[r2SCAN+rVV10] Y3IrTe2 (space group Immm): elastic constant (C44) = 23.7 GPa, elastic constant (C55) = 53.1 GPa, elastic constant (C66) = 21.5 GPa
[PET-MAD-S 1.6 (machine-learned potential)] Hf2N2Se (space group Immm): energy of formation = -1.88 eV/atom
[HSE06+D3] InGa7Se5S3 (space group P3m1), at 4.5 GPa: calculated smallest direct gap = 1.910 eV
[r2SCAN+rVV10] K2SCl4 (space group I4/mmm): quadrupole coupling size (S) = 83.5 MHz, highest NQR line (S) = 41.7 MHz, field gradient Vzz (Cl) = 19.3 ×10²¹ V/m², field gradient's asymmetry (Cl) = 0.05, quadrupole coupling size (Cl) = 38.2 MHz, highest NQR line (Cl) = 19.1 MHz